Calculated properties

Calculations on HoAl2 (Fd-3m, No. 227) with PBEsol (remark: not the ground state) yield a unit cell volume of 468.3 Å³, a number of atoms in the cell of 24 and a volume per atom of 19.51 Å³.
Calculations on Rb3AuH (P21/m, No. 11) with r2SCAN+rVV10 yield a volume of the conventional unit cell (Z = 2) of 459.7 Å³.
Calculations on AuSn2 (Fm-3m, No. 225) with MACE-MPA-0 (machine-learned potential) yield a volume of the conventional unit cell of 314.9 Å³, a number of atoms in the cell of 12 and a volume per atom of 26.24 Å³.
With r²SCAN, we obtain for K6B2AsP3 (P1) a unit cell volume of 354.0 Å³ and a number of atoms in the cell of 12.
With r²SCAN, we obtain for CsTa3O6(SeO3)2 (P-3m1) a unit cell volume (Z = 1) of 284.4 Å³.
Calculations on Ag2ZnSiS2Te2 (Cm, No. 8) with PET-MAD-S 1.6 (machine-learned potential) yield a cell volume (32 atoms) of 794.7 Å³.
Calculations on BiPO4 (Cmmm, No. 65) with PET-OMAD-S (machine-learned potential) yield a unit-cell volume of 139.2 Å³, a number of atoms in the cell of 12 and a volume per atom of 11.60 Å³.
With r²SCAN, we obtain for AlGaV2O8 (Cm) a unit cell volume (24 atoms) of 263.3 Å³.
With PET-OMat-S (machine-learned potential), we obtain for ScPtAu (I4mm, No. 107) a unit cell volume (Z = 2) of 108.2 Å³.
With EAM (force field), we obtain for FePd (Fddd, No. 70) a volume of the unit cell of 212.9 Å³, a number of formula units Z of 8 and a volume per atom of 13.31 Å³.
With GFN1-xTB (tight binding), we obtain for CoNi3Si8 (R-3m, No. 166) a unit cell volume (hexagonal axes) of 523.6 Å³ and a number of formula units Z of 3.
Calculations on Na2TlBi (Pmmn, No. 59) with r2SCAN+rVV10 yield a conventional cell volume of 220.1 Å³ and a number of formula units Z of 2.